crystal & space group & system & method & remark & result \\
\hline
As2Te2O9 & Cc & - & r2SCAN & - & refractive indices for light polarised (at θ = 15° from z and φ = 0° from x) 1.919; refractive indices for light polarised (along b) 1.975; refractive indices for light polarised (at θ = 75° from z and φ = 180° from x) 2.076 \\
Ca$_{2}$Cu$_{2}$ThS$_{5}$ (calcium copper thorium sulfide) & C2/m & - & r2SCAN & - & band centre from the valence band top (filled shells, S 3p) -3.09 eV \\
C$_{18}$H$_{16}$CdN$_{14}$O$_{2}$(01$\bar{1}$) & P$\bar{1}$ & outermost layer H$_{2}$N, subsurface HN, from the bulk band edges & HSE06 & - & surface ionization energy 6.73 eV \\
B$_{5}$N$_{2}$P$_{2}$As & I$\bar{4}$m2 & -2% uniaxial strain along [001] & GFN1-xTB (tight binding) & - & calculated band gap 2.09 eV \\
intermetallic La$_{2}$Rh$_{3}$Au & R$\bar{3}$m & - & r2SCAN & - & nearest neighbours (Rh–Au) 2.72 Å; nearest neighbours (La–Rh) 3.19 Å \\
CdAt$_{3}$ & C2 & V$_{\mathrm{At}}^{0}$ (site 2 of 4), 32-atom cell & PBEsol & - & calculated widest gap near the Fermi level 1.380 eV; calculated gap between filled and empty levels 0.000 eV \\
B2NP & P-4m2 & neutral P-on-N antisite, 64-atom cell & HSE06 & - & calculated widest gap near the Fermi level 1.885 eV; calculated gap between filled and empty levels 1.885 eV \\
Er$_{2}$O$_{2}$Se (erbium oxyselenide) & P$\bar{3}$m1 & - & r2SCAN & - & isochoric specific heat at 298 K 0.241 J/(g K) \\
half-Heusler VCoGe & - & - & r2SCAN & - & bulk modulus 194 GPa \\
CaFeGeSb2(PO4)6 & R3 & - & r2SCAN+U & the magnetic order is undecided & largest atomic moment 3.43 μB; magnetisation 0.11 T; lead of parallel spins over the best other order 0.0 meV per magnetic atom \\
CsScGeBr6 & P312 & at 1 GPa & r2SCAN & - & lowest optical phonon at the zone centre (negative if imaginary) 12.58 cm⁻¹; mean electronic relative permittivity 3.546; long-wavelength refractive index (mean over directions) 1.883 \\
LaAgSe$_{2}$ (lanthanum silver selenide) & P$\bar{4}$2$_{1}$m & - & r2SCAN+rVV10 & - & mean Bader basin volume (Ag) 23.2 Å³; mean Bader basin volume (La) 21.5 Å³; mean Bader basin volume (Se) 32.6 Å³ \\